Compound & Space group & Case & Theory & Volumetric specific heat at constant volume [MJ/(m³ K)] \\
\hline
Mg(OH)F & Pnma, No. 62 & 300 K & r²SCAN & 3.09 \\